First-principles data

RbHgGaF6 [P312] by SevenNet-0 (machine-learned potential) -> Hill shear modulus 9.68 GPa, E$_{VRH}$ 25.68 GPa, c$_{11}$ 57.26 GPa, c$_{12}$ 37.44 GPa, c$_{13}$ 11.97 GPa, c$_{33}$ 22.69 GPa